| Crystal | Symmetry | Method | Result |
|---|---|---|---|
| Al4O7Sn | Pmn21 | r2SCAN meta-GGA | refractive index for light polarized along the a axis 1.761; refractive index for polarisation parallel to the b-axis 1.758; n (E ∥ c) 1.713 |
| CdLi2S4Sn | Pmn21 | r2SCAN meta-GGA | refractive index for light polarized along the a axis 2.177; refractive index for polarisation parallel to the b-axis 2.081; n (E ∥ c) 2.158 |
| Tb(HCO2)3 | R3m | r2SCAN meta-GGA | ordinary refractive index 1.727; n (E ∥ c) 1.712 |
| CdMgS2 | I-42d | r2SCAN meta-GGA | ordinary refractive index 2.122; n (E ∥ c) 2.120 |
| Nd2O6W | P212121 | r2SCAN meta-GGA | refractive index for light polarized along the a axis 2.109; refractive index for polarisation parallel to the b-axis 2.075; n (E ∥ c) 2.080 |
| CdSe2Zn | Cm | r2SCAN and r2SCAN+rVV10 | n for E ∥ (θ = 86° from z, φ = 0° from x) 2.544; refractive index for polarisation parallel to the b-axis 2.545; n for E ∥ (θ = 4° from z, φ = 180° from x) 2.562 |
| BaF8Sc2 | C2 | r2SCAN meta-GGA | n for E ∥ (θ = 27° from z, φ = 0° from x) 1.515; refractive index for polarisation parallel to the b-axis 1.521; n for E ∥ (θ = 63° from z, φ = 180° from x) 1.541 |
| CrMg3N4 | Pmn21 | r2SCAN meta-GGA | refractive index for light polarized along the a axis 2.368; refractive index for polarisation parallel to the b-axis 2.281; n (E ∥ c) 2.343 |
| La4O9Sr3 | R3 | r2SCAN meta-GGA | ordinary refractive index 1.951; n (E ∥ c) 1.940 |
| Sc2(SeO3)3·3H2O | R3c | r2SCAN meta-GGA | ordinary refractive index 1.712; n (E ∥ c) 1.757 |
| Ca3GeSe4 | Pmm2 | r2SCAN and r2SCAN+rVV10 | refractive index for light polarized along the a axis 3.014; refractive index for polarisation parallel to the b-axis 2.588; n (E ∥ c) 2.750 |
| AsO24P6Ta3 | R3 | r2SCAN meta-GGA | ordinary refractive index 1.810; n (E ∥ c) 1.783 |